First-principles data

CHGNet 0.3.0 (machine-learned potential) predicts that ScTaPb<sub>2</sub>Ge<sub>2</sub> (C2, monoclinic) has a unit-cell volume (12 atoms) of 262.3 Å³ and a volume per atom of 21.86 Å³.
HISS predicts that ErSi<sub>2</sub> (I4<sub>1</sub>/amd, tetragonal) (remark: doubtful: it relaxed to a cell whose proportions differ from the given one's by over 8%) has a unit-cell volume of 234.9 Å³, a number of atoms in the cell of 12 and a volume per atom of 19.57 Å³.
revTPSS gives SrSn<sub>2</sub>Se<sub>3</sub> (Immm, orthorhombic) a unit-cell volume of 342.1 Å³ and a number of atoms in the cell of 12.
HSE12 gives Zn2In (Cmcm) a unit-cell volume of 224.4 Å³ and a number of formula units Z of 4.
DFT-LDA predicts that WP<sub>2</sub> (Cmc2<sub>1</sub>, orthorhombic) has a unit-cell volume (12 atoms) of 171.3 Å³.
MACE-MPA-0 (machine-learned potential) gives Hf3SiO8 (Cmmm) a unit-cell volume (Z = 2) of 274.5 Å³.
rigid-ion Morse (force field) gives ordered Mg<sub>0.2</sub>Zn<sub>0.8</sub>O (I4/mmm, tetragonal) a unit-cell volume of 183.0 Å³ and a number of atoms in the cell of 20.
r²SCAN predicts that Sr<sub>4</sub>Ni<sub>2</sub>Ti<sub>2</sub>O<sub>11</sub> (I4/mmm, tetragonal) has a unit-cell volume of 451.1 Å³ and a number of formula units Z of 2.
PET-OMat-S (machine-learned potential) predicts that FeMn<sub>2</sub>Sn (Fm-3m, cubic) has a unit-cell volume of 232.8 Å³ and a number of atoms in the cell of 16.
SevenNet-0 (machine-learned potential) gives Sc2Al2SiO8 (Cm) a unit-cell volume of 290.5 Å³ and a number of atoms in the cell of 26.
GAM gives CdHg4SeTe4 (R3m) a unit-cell volume (hexagonal axes) of 1139 Å³ and a number of formula units Z of 3.
r²SCAN gives LiSr<sub>2</sub>AgP<sub>2</sub> (P-6m2, hexagonal) a unit-cell volume (6 atoms) of 136.9 Å³ and a volume per atom of 22.82 Å³.
DFT-LDA gives Ca<sub>5</sub>PdCd<sub>4</sub> (P4/mmm, tetragonal) a unit-cell volume of 241.0 Å³ and a number of formula units Z of 1.
r²SCAN gives AcTaO<sub>4</sub> (I4<sub>1</sub>/a, tetragonal) a unit-cell volume of 367.2 Å³ and a number of atoms in the cell of 24.
GGA-PBEsol predicts that In<sub>2</sub>BAlN<sub>4</sub> (I-4, tetragonal) has a unit-cell volume (Z = 2) of 177.6 Å³ and a volume per atom of 11.10 Å³.
PET-MAD-S 1.6 (machine-learned potential) predicts that B1 LaS has a unit-cell volume (8 atoms) of 204.8 Å³ and a volume per atom of 25.60 Å³.
SevenNet-0+D3(BJ) (machine-learned potential) predicts that Li<sub>8</sub>PbO<sub>6</sub> (R-3, rhombohedral) has a unit-cell volume (hexagonal axes) of 406.0 Å³ and a number of formula units Z of 3.
r²SCAN gives Au<sub>2</sub>Ag (P6<sub>3</sub>/mmc, hexagonal) a unit-cell volume (6 atoms) of 106.7 Å³ and a volume per atom of 17.79 Å³.
GGA-PBEsol predicts that Ca<sub>4</sub>AsS<sub>2</sub>Cl (I4/mmm, tetragonal) has a unit-cell volume of 377.8 Å³ and a number of atoms in the cell of 16.
r²SCAN gives KAgS (P4/nmm, tetragonal) a unit-cell volume of 141.6 Å³ and a number of formula units Z of 2.
DFT-LDA gives Hf12PbGe4C6Bi (P-6) a unit-cell volume (24 atoms) of 379.2 Å³ and a volume per atom of 15.80 Å³.
rev-vdW-DF2 gives BiSbSeTe<sub>2</sub> (C2/m, monoclinic) a unit-cell volume of 636.8 Å³ and a number of formula units Z of 4.
r²SCAN predicts that CaZrGe2O7 (C2) has a unit-cell volume of 295.5 Å³ and a number of formula units Z of 2.
GGA-PBEsol predicts that YAl<sub>2</sub>S<sub>3</sub> (P-3m1, trigonal) has a unit-cell volume (Z = 1) of 104.8 Å³.